Computed values

| Formula | Space group | Theory | Largest clamped film e31f [C/m²] | Largest harvesting figure [GPa] |
|---|---|---|---|---|
| tetragonal Ag2MgSnSe4 (silver magnesium tin selenide) | I-4 | r2SCAN+rVV10 and r2SCAN | 0.39 | 1.7 |